r²SCAN predicts that NbAuZnGa in Pmmm has a G-modulus of 65.5 GPa, a tensile modulus of 172 GPa, a Poisson's ratio ν of 0.31, a density ρ of 11 g/cm3, an inverse volume compressibility of 152 GPa and an elastic anisotropy (universal index) of 0.31.
r²SCAN gives TiW in Pmmn a G-modulus of 74.6 GPa, a tensile modulus of 198 GPa, a Poisson's ratio ν of 0.33, a density ρ of 11.8 g/cm3, an inverse volume compressibility of 188 GPa and an elastic anisotropy (universal index) of 0.13.
r²SCAN predicts that MnAsS in Pmn21 has a G-modulus of 36.6 GPa, a tensile modulus of 92.3 GPa, a Poisson's ratio ν of 0.26, a density ρ of 4.77 g/cm3, an inverse volume compressibility of 62.6 GPa and an elastic anisotropy (universal index) of 0.25.
r2SCAN+U+rVV10 gives monoclinic Ca3Mo2O7 in #9 a G-modulus of 67 GPa and a tensile modulus of 177 GPa.
r²SCAN predicts that AgZn6Al5 in C2/m has a G-modulus of 32.1 GPa, a tensile modulus of 86.1 GPa, a Poisson's ratio ν of 0.34, a density ρ of 5.72 g/cm3, an inverse volume compressibility of 90.2 GPa and an elastic anisotropy (universal index) of 1.6.
r²SCAN predicts that tetragonal Ge2LaMg2 in #123 has a G-modulus of 48.5 GPa, a tensile modulus of 117 GPa, a Poisson's ratio ν of 0.20, a density ρ of 4.92 g/cm3, an inverse volume compressibility of 65.6 GPa and an elastic anisotropy (universal index) of 0.22.
r²SCAN gives BaAg2BSe4 in I-42m a G-modulus of 20.5 GPa, a tensile modulus of 54.6 GPa, a Poisson's ratio ν of 0.33, a density ρ of 5.98 g/cm3, an inverse volume compressibility of 50.0 GPa and an elastic anisotropy (universal index) of 0.50.
r²SCAN gives orthorhombic Ba6Ge5N2 in #59 a G-modulus of 23 GPa and a tensile modulus of 58 GPa.
r2SCAN+rVV10 gives LaYbSe3 in Cmcm a G-modulus of 27.0 GPa, a tensile modulus of 71.0 GPa, a Poisson's ratio ν of 0.31, a density ρ of 6.81 g/cm3, an inverse volume compressibility of 62.7 GPa and an elastic anisotropy (universal index) of 0.64.
r²SCAN predicts that orthorhombic B2FeMn in #26 has a G-modulus of 176 GPa and a tensile modulus of 404 GPa.
r²SCAN gives Sc2CoGa in P4/mmm a G-modulus of 62.3 GPa, a tensile modulus of 153 GPa, a Poisson's ratio ν of 0.23, a density ρ of 5.25 g/cm3, an inverse volume compressibility of 92.6 GPa and an elastic anisotropy (universal index) of 0.35.
r²SCAN predicts that orthorhombic CaO6PdPt2 in #65 has a G-modulus of 69.6 GPa, a tensile modulus of 187 GPa, a Poisson's ratio ν of 0.35, a density ρ of 8.89 g/cm3, an inverse volume compressibility of 201 GPa and an elastic anisotropy (universal index) of 0.92.